Within r2SCAN+rVV10, C30H28Co2N6O10 in No. 2 is found to have a single-crystal elastic constant C45 of 1.9 GPa, a single-crystal elastic constant C46 of 2.8 GPa and a single-crystal elastic constant C56 of 1.0 GPa.

Within r2SCAN, Zn2GaAl in Pmma is found to have a single-crystal elastic constant C11 of 126 GPa, a single-crystal elastic constant C12 of 67.7 GPa, a single-crystal elastic constant C13 of 54.5 GPa, a single-crystal elastic constant C22 of 117 GPa, a single-crystal elastic constant C23 of 53.1 GPa and a single-crystal elastic constant C33 of 149 GPa.

Within r2SCAN+rVV10, SmB6O8[B(OH)3](OH)5 in No. 2 is found to have a single-crystal elastic constant C24 of 0.3 GPa, a single-crystal elastic constant C25 of -0.9 GPa, a single-crystal elastic constant C26 of 6.7 GPa, a single-crystal elastic constant C34 of 8.8 GPa, a single-crystal elastic constant C35 of -11.9 GPa and a single-crystal elastic constant C36 of -5.7 GPa.

Within r2SCAN, Cd3O2S in No. 9 is found to have a single-crystal elastic constant C44 of 15.4 GPa, a single-crystal elastic constant C55 of 12.9 GPa, a single-crystal elastic constant C66 of 21.6 GPa, a single-crystal elastic constant C15 of 10.8 GPa, a single-crystal elastic constant C25 of -8.0 GPa and a single-crystal elastic constant C35 of -1.2 GPa.

Ni2Al9 in No. 14 was studied in r2SCAN, where its single-crystal elastic constant C46 equals 7.3 GPa.

Within r2SCAN, Ca2Pd2Zn in No. 71 is found to have a single-crystal elastic constant C44 of 20.2 GPa, a single-crystal elastic constant C55 of 23.8 GPa and a single-crystal elastic constant C66 of 39.3 GPa.

C5H11KO8S in P21 was studied in r2SCAN+rVV10, where its single-crystal elastic constant C46 equals 1.1 GPa.

BaGeS3 in No. 14 was studied in r2SCAN+rVV10, where its single-crystal elastic constant C44 equals 21.7 GPa, its single-crystal elastic constant C55 equals 10.3 GPa, its single-crystal elastic constant C66 equals 14.3 GPa, its single-crystal elastic constant C15 equals -6.0 GPa, its single-crystal elastic constant C25 equals -0.4 GPa and its single-crystal elastic constant C35 equals -11.2 GPa.